DFT results

With r2SCAN, we obtain for B2GeH2O5 [Cm, no. 8] a conventional cell volume (20 atoms) of 183.6 Å³.